Simulation summary

At the rev-vdW-DF2 level, ordered TiSe0.25Te1.75 (P3m1) shows a volume per atom of 26.7 Å3/atom.
At the r2SCAN level, Ti3Pt4Bi2Sb2 (I-42m) shows a Pt–Sb nearest-neighbor distance of 2.63 angstrom, a Ti–Pt nearest-neighbor distance of 2.64 angstrom and a Pt–Bi nearest-neighbor distance of 2.79 angstrom.
At the r2SCAN level, Ti6CN2 (P42/mnm) shows an EFG V_zz (C) of 0.65 ×10²¹ V/m², an EFG asymmetry parameter η at the C site of 0.20, an EFG V_zz (N) of 0.35 ×10²¹ V/m², an EFG asymmetry parameter η at the N site of 0.85, a N quadrupolar coupling constant C_Q (absolute value) of 0.172 MHz and a highest zero-field quadrupole resonance frequency of the N nuclei of 0.165 MHz.
According to r2SCAN, Ca4AuZn3 (Pmm2) has an unscreened Drude plasma energy of 4.55 eV, a smallest principal value of unscreened ħω_p of 3.31 eV, a lowest volume plasmon energy E_p of 4.05 eV, a width of the transparent window on the high-energy side of the plasmon of 0.00 eV, a plasmonic figure of merit −ε′/ε″ at 633 nm of 1.6 and a solar absorptance α_s (opaque) of 27 %.
According to r²SCAN with HSE06 band edges, Ag vacancy in AgHg2BS4 (Pmn21) (in the growth that favours it most) (remark: further charges may be stable) has a ΔH_f (E_F = E_VBM + E_g/2) of 0.44 eV.
At the r²SCAN+SOC level, AgAuO2 (P21/c) (remark: The undoped crystal's own electrons and holes change the coefficient by 10 μV/K or more up to 10¹⁹ per cm³ at 900 K, and the second set's often at heavier doping and lower temperature too. Those values, of which some even have their sign reversed, hang on the gap, and on giving electrons and holes the same relaxation time. r2SCAN usually makes a gap too narrow. HSE06 gives these bands a gap of 1.85 eV) shows a S (undoped, 600 K) of -237 μV K⁻¹ and a S (undoped, 900 K) of -192 μV K⁻¹.
According to r2SCAN, Y2ZrZn6 (P6/mmm) has a L* (CIELAB colour) of 75, an a* of 4, a CIELAB b* of 11 and a CIE 1976 a,b chroma of 12.
At the r²SCAN+rVV10 level, non-crystalline Al-B-O (cation ratio Al:B = 50:50) (remark: a learned potential made the glass) shows a mean Born effective charge (BEC) on aluminum atoms of 2.80 e, a mean Born effective charge (BEC) on boron atoms of 2.21 e and a mean Born effective charge (BEC) on oxygen atoms of -1.67 e.